At the r²SCAN+U level, tetragonal CrTiTaO₆ (P4₂nm) shows an energy above hull of 0.0 meV/atom, a density of 6.48 g/cm³ and a formation energy with spin-orbit coupling of -3.016 eV/atom. At the r2SCAN level, PuCoSbH (P3m1) shows an energy above hull of 18 meV/atom, a cohesive energy of 3.76 eV/atom, a density of 10.2 g/cm³ and a formation energy with spin-orbit coupling of -0.530 eV/atom. According to r2SCAN, Tm5Re2O12 (C2/m) (remark: 4f levels left out) has an energy above hull of 0.0 meV/atom, a density of 9.84 g/cm³, a net moment without 4f moments of 1 μB per formula unit and a formation energy with spin-orbit coupling of -3.243 eV/atom. According to r²SCAN+rVV10, Sr4Pb3SnTe8 (R-3m) has an energy above hull of 36 meV/atom, a cohesive energy of 3.74 eV/atom, a density of 6.16 g/cm³ and a formation energy with spin-orbit coupling of -1.158 eV/atom.